DFT results

CdP₄Si₂Zn (space group #82) / DFT-LDA / unit cell volume (16 atoms) 314.5 Å³
AgAlSnTe4 (space group I-4) / MACE-MPA-0 (machine-learned potential) / unit cell volume (Z = 2) 486.3 Å³
N₂NbY (space group #194) / r2SCAN meta-GGA / cell volume (8 atoms) 97.40 Å³
CoIr₂Sn₃Y₃ (space group #189) / r2SCAN meta-GGA / volume of the conventional unit cell (Z = 1) 184.0 Å³ / volume per atom 20.45 Å³
Ba₂HgP₂ (space group #36) / MACE-MPA-0 (machine-learned potential) / cell volume V 624.0 Å³ / number of atoms in the cell 20
As₂Cu₁₅O₂₀ (space group #12) / r2SCAN meta-GGA / unit cell volume 795.5 Å³ / number of formula units Z 2
AsBa₄Br₂Sb (space group #10) / r2SCAN+rVV10 / cell volume 319.0 Å³ / number of atoms in the cell 8 / volume per atom 39.88 Å³
Ge₅Si (space group #119) / PET-MAD-S 1.6 (machine-learned potential) / unit cell volume 268.8 Å³ / number of atoms in the cell 12
CuMn₄ (space group #166) / GGA-PBEsol / volume of the conventional unit cell (hexagonal axes) 158.5 Å³ / number of formula units Z 3 / volume per atom 10.57 Å³
Ag₂Al₂S₃Te (space group #5) / r2SCAN meta-GGA / unit cell volume 373.4 Å³ / number of formula units Z 2
Cd3HgTe4 (space group R3m) / PET-MAD-S 1.6 (machine-learned potential) / cell volume (hexagonal axes) 846.6 Å³ / number of formula units Z 3
Ca4AgPd3Zn2 (space group C2) / HSE06 hybrid DFT / unit-cell volume (20 atoms) 449.0 Å³
PbRh₂Sn₃ (space group #42) / r2SCAN+rVV10 / volume of the conventional unit cell (24 atoms) 481.2 Å³ / volume per atom 20.05 Å³
Al₃AuNb₂ (space group #194) / rev-vdW-DF2 / cell volume (Z = 2) 192.1 Å³
MoSe₂Te₂W (space group #187) / rev-vdW-DF2 / volume of the conventional unit cell 137.2 Å³ / number of formula units Z 1
As₂Au₂GeSn (space group #1) / r2SCAN meta-GGA / unit cell volume (6 atoms) 141.6 Å³
Ca₂Mg₆Sn₃ (space group #189) / r2SCAN meta-GGA / volume of the unit cell 296.1 Å³ / number of formula units Z 1
Bi₂Mg₆N (space group #225) / r2SCAN meta-GGA / volume of the unit cell 736.3 Å³ / number of formula units Z 4
CdHgTe₂ (space group #186) / PET-OMAD-S (machine-learned potential) / unit cell volume 275.6 Å³ / number of formula units Z 2
Ca₂O₅W (space group #5) / HSE06 hybrid DFT / conventional cell volume (Z = 2) 241.7 Å³
CrPt₆Sn (space group #123) / GGA-PBEsol / unit cell volume 121.8 Å³ / number of atoms in the cell 8 / volume per atom 15.22 Å³
HfSnSe4 (space group P-1) / vdW-DF2 / cell volume 175.5 Å³ / number of atoms in the cell 6
calcium copper ruthenate (CaCu₃Ru₄O₁₂) (space group #204) / LAK (remark: doubtful: the cell isn't fully relaxed) / unit cell volume (Z = 2) 424.6 Å³
Ge₂HfO₈Ti (space group #82) / GGA-PBEsol / cell volume V 235.3 Å³ / number of formula units Z 2